| formula | space group | system | theory | energy of substitution [eV] |
|---|---|---|---|---|
| ZnTe | F-43m | Si substituting for Zn, 1 in 16 | PBEsol | 2.46 |